Calculated properties

formula & symmetry & method & result \\
\hline
BeZnS$_{2}$ & #115 & GGA-PBEsol & unit cell volume (4 atoms) 66.33 Å³ \\
LiNb6O12 & P-1 & r2SCAN meta-GGA & unit cell volume 430.2 Å³; number of atoms in the cell 38; volume per atom 11.32 Å³ \\
In2HfNbSi2 & P-3m1 & GGA-PBE & unit cell volume (Z = 1) 111.9 Å³ \\
HfBe$_{2}$ & #191 & r2SCAN meta-GGA & conventional cell volume (3 atoms) 39.19 Å³ \\
Ag$_{2}$CoGe$_{2}$Te$_{5}$ & #14 & r²SCAN+rVV10 & cell volume V 1978 Å³; number of atoms in the cell 80; volume per atom 24.73 Å³ \\
Zr$_{3}$RhS & #63 & r2SCAN meta-GGA & unit cell volume (20 atoms) 392.0 Å³; volume per atom 19.60 Å³ \\
alpha-tin & #227 & GGA-PBEsol & unit cell volume 279.3 Å³; number of atoms in the cell 8; volume per atom 34.91 Å³ \\
A15 Mo$_{3}$Ge & - & GGA-PBE & volume of the conventional unit cell 121.9 Å³; number of formula units Z 2 \\